Calculated properties

PBEsol predicts that HfFeBC (P4/nmm) (remark: not the ground state) has a unit-cell volume of 82.40 Å³ and a number of atoms in the cell of 8.
PET-OMat-S (machine-learned potential) predicts that L12 AuAg3 (Pm-3m) has a unit-cell volume of 71.26 Å³ and a number of formula units Z of 1.
PBEsol gives In3GaSb4 (Amm2) a unit-cell volume of 529.9 Å³, a number of formula units Z of 2 and a volume per atom of 33.12 Å³.
optB86b-vdW gives Mo2HfO8 (P-3m1) a unit-cell volume of 176.1 Å³ and a number of formula units Z of 1.
PBEsol gives Zn2MgS3 (I-4m2) a unit-cell volume of 243.7 Å³ and a number of formula units Z of 2.
PBE predicts that GaCuBS4 (I-4) has a unit-cell volume of 249.3 Å³ and a number of formula units Z of 2.
HSEsol predicts that Fr2AgAlF6 (R-3m) has a unit-cell volume (hexagonal axes, 60 atoms) of 1051 Å³.
PBE predicts that rock-salt CsF (Fm-3m) has a unit-cell volume of 227.9 Å³, a number of formula units Z of 4 and a volume per atom of 28.48 Å³.